{"compound": "orthorhombic PtSi2Zr2", "space_group": "Immm, orthorhombic", "method": "PBEsol", "volume of the conventional unit cell (Z = 2) [Å³]": 166.1, "volume per atom [Å³]": 16.61}
{"compound": "trigonal AsMg2PSr", "space_group": "P3m1, trigonal", "method": "PET-MAD-S 1.6 (machine-learned potential)", "unit-cell volume (Z = 1) [Å³]": 120.6}
{"compound": "trigonal SSc2", "space_group": "P-3m1, trigonal", "method": "MS-PBEl", "unit cell volume [Å³]": 63.82, "number of formula units Z": 1}
{"compound": "beta-sodium disulfide", "space_group": "P63/mmc, hexagonal", "method": "r²SCAN", "volume of the conventional unit cell (8 atoms) [Å³]": 175.7}
{"compound": "tetragonal aluminum arsenate", "space_group": "I41/amd, tetragonal", "method": "MACE-MPA-0 (machine-learned potential)", "unit cell volume [Å³]": 245.0, "number of formula units Z": 4, "volume per atom [Å³]": 10.21}
{"compound": "tetragonal AlH4Rb", "space_group": "I-4m2, tetragonal", "method": "PBE", "unit-cell volume (12 atoms) [Å³]": 216.5}
{"compound": "tetragonal As4Ca4CsKRb2", "space_group": "I4mm, tetragonal", "method": "HSE06", "unit-cell volume (24 atoms) [Å³]": 850.1}
{"compound": "orthorhombic Ge2HfSe8Zr", "space_group": "C222, orthorhombic", "method": "PBEsol", "unit cell volume [Å³]": 651.6, "number of formula units Z": 2}
{"compound": "PbSn2Se2Te", "space_group": "P3m1", "method": "PBEsol", "cell volume [Å³]": 171.2, "number of atoms in the cell": 6}
{"compound": "hexagonal Al3IrPd2Y3", "space_group": "P-62m, hexagonal", "method": "PET-OMat-S (machine-learned potential)", "conventional cell volume (9 atoms) [Å³]": 179.2}
{"compound": "rhombohedral InLaSTe", "space_group": "R3m, rhombohedral", "method": "MACE-MPA-0 (machine-learned potential)", "volume of the unit cell (hexagonal axes, Z = 3) [Å³]": 402.6}
{"compound": "monoclinic B4InP5", "space_group": "Cm, monoclinic", "method": "PBEsol", "conventional cell volume (20 atoms) [Å³]": 272.2}
{"compound": "orthorhombic Ir6MgSc5", "space_group": "Immm, orthorhombic", "method": "r²SCAN", "unit cell volume [Å³]": 389.8, "number of formula units Z": 2, "volume per atom [Å³]": 16.24}
{"compound": "cubic cobalt", "space_group": "Fm-3m, cubic", "method": "LDA", "unit cell volume [Å³]": 40.22, "number of atoms in the cell": 4, "volume per atom [Å³]": 10.06}
{"compound": "trigonal CdHg2SeTe2", "space_group": "P3m1, trigonal", "method": "r²SCAN", "unit cell volume (6 atoms) [Å³]": 199.5}
{"compound": "cubic AuZn2", "space_group": "Fm-3m, cubic", "method": "PBEsol", "unit cell volume [Å³]": 214.9, "number of formula units Z": 4}
{"compound": "C54 titanium disilicide", "method": "PBEsol", "unit cell volume [Å³]": 331.1, "number of atoms in the cell": 24, "volume per atom [Å³]": 13.80}
{"compound": "hexagonal GeSrZn", "space_group": "P63/mmc, hexagonal", "method": "r²SCAN", "unit cell volume [Å³]": 146.6, "number of formula units Z": 2}
{"compound": "rhombohedral F2HLi", "space_group": "R-3m, rhombohedral", "method": "PBE", "unit-cell volume (hexagonal axes, Z = 3) [Å³]": 106.4, "volume per atom [Å³]": 8.867}
{"compound": "cubic lead(II) fluoride", "method": "PET-OMAD-S (machine-learned potential)", "conventional cell volume (12 atoms) [Å³]": 205.3, "volume per atom [Å³]": 17.11}
{"compound": "orthorhombic MoO5U", "space_group": "Pcca, orthorhombic", "method": "r2SCAN+U", "volume of the conventional unit cell [Å³]": 390.9, "number of formula units Z": 4, "volume per atom [Å³]": 13.96}
{"compound": "HfTiGa2", "space_group": "P4/mmm", "method": "r2SCAN+rVV10", "unit cell volume (4 atoms) [Å³]": 66.47, "volume per atom [Å³]": 16.62}
{"compound": "Hg2ZnS3", "space_group": "P-3m1", "method": "PET-OMAD-S (machine-learned potential)", "unit cell volume [Å³]": 112.2, "number of formula units Z": 1}
{"compound": "rhombohedral Cl2HK", "space_group": "R-3m, rhombohedral", "method": "LDA", "cell volume V (hexagonal axes) [Å³]": 333.0, "number of atoms in the cell": 12}
{"compound": "tetragonal Ga2NSi2Y2", "space_group": "I4/mmm, tetragonal", "method": "r²SCAN", "cell volume V (14 atoms) [Å³]": 256.7, "volume per atom [Å³]": 18.34}
{"compound": "monoclinic Al2Ca6GaLa3N3", "space_group": "C2/m, monoclinic", "method": "r²SCAN", "unit-cell volume [Å³]": 728.4, "number of atoms in the cell": 30, "volume per atom [Å³]": 24.28}
{"compound": "Tl5Ag4Te4", "space_group": "I4/m", "method": "r2SCAN+rVV10", "unit-cell volume [Å³]": 736.1, "number of atoms in the cell": 26}
{"compound": "MgSe", "space_group": "P4/nmm", "method": "MACE-MPA-0+D3(BJ) (machine-learned potential)", "remark": "doubtful: it relaxed to a cell whose proportions differ from the given one's by over 8%", "unit cell volume [Å³]": 89.45, "number of atoms in the cell": 4}
{"compound": "tetragonal Co5Sc4Ti", "space_group": "P4/mmm, tetragonal", "method": "r²SCAN", "conventional cell volume [Å³]": 150.0, "number of formula units Z": 1}
{"compound": "orthorhombic Au14GeMg", "space_group": "Amm2, orthorhombic", "method": "r²SCAN", "unit cell volume (Z = 2) [Å³]": 561.0}
{"compound": "hexagonal CHf2Si", "space_group": "P63/mmc, hexagonal", "method": "PBEsol", "unit cell volume [Å³]": 121.1, "number of formula units Z": 2}
{"compound": "cubic MnO6ReSr2", "space_group": "Fm-3m, cubic", "method": "PBEsol", "remark": "doubtful", "cell volume (Z = 4) [Å³]": 472.2}